Simulation summary

crystal; symmetry; system; method; remark; result
Al20Si4P15; #51; -; r2SCAN; -; "width of the hyperbolic range of photon energy 0.52 eV; chroma C* 3; lightness L* 64; redness a* -2; yellowness b* -3; ratio of the second-greatest to the greatest of the three principal plasma energies 0.91"
erbium monobismuthide; #225; -; HSE06; -; "undoped Seebeck coefficient (300 K) -5 μV/K; undoped Seebeck coefficient (600 K) -10 μV/K; undoped Seebeck coefficient (900 K) -14 μV/K"
hafnium tin carbide MAX phase; -; -; r2SCAN; -; "rms displacement at 298 K (Hf, c) 0.054 Å; rms displacement at 298 K (Hf, perpendicular to c) 0.057 Å; rms displacement at 298 K (Sn, c) 0.059 Å; rms displacement at 298 K (Sn, perpendicular to c) 0.089 Å; rms displacement at 298 K (C, c) 0.069 Å; rms displacement at 298 K (C, perpendicular to c) 0.063 Å"
Ta4CoFe3; #139; -; MACE-MPA-0 (machine-learned potential); without LO-TO splitting; top optical phonon 176 cm-1
Ag2Ge3Te4; #12; -; r2SCAN+rVV10; -; "elastic constant (C44) 21.6 GPa; elastic constant (C55) 27.5 GPa; elastic constant (C66) 53.1 GPa; elastic constant (C15) 15.3 GPa; elastic constant (C25) 12.4 GPa; elastic constant (C35) 9.5 GPa"
Al2SiTe; #122; interstitial H atom (H_{i}); HSE06; -; "transition level above valence band (+1/-1) 0.82 eV; transition level below conduction band (+1/-1) 0.76 eV"
Cr5O12; #60; -; r2SCAN+U and HSE06; -; highest polar longitudinal frequency 1106 cm-1
Li2BaIrBr8; P2/m; -; r2SCAN+rVV10; -; energy of formation -1.26 eV/atom
ordered Ga0.5Al0.5P; #115; mobile holes (h⁺); r2SCAN+SOC; -; "highest power factor over relaxation time (300 K) 18 ×10¹⁰ W/(m K² s); highest power factor over relaxation time (600 K) 51 ×10¹⁰ W/(m K² s); highest power factor over relaxation time (900 K) 90 ×10¹⁰ W/(m K² s)"
InGeSb; P213; -; PBEsol; -; volume 26.3 Å³/atom
Ag2CuIn2; #139; -; PBEsol; -; density of states within about 0.2 eV of the Fermi level 0.345 states/eV per atom
LaScGe2; #38; -; PBEsol; -; "lowest optical phonon at the zone centre (negative if imaginary) 111.0 cm⁻¹; electron-phonon coupling constant λ 0.443; electrons' mean free path at 300 K 3.609 nm"